Be₄ZrN₄ in No. 13
functional: r2SCAN
unit cell volume: 155.7 Å³
number of atoms in the cell: 18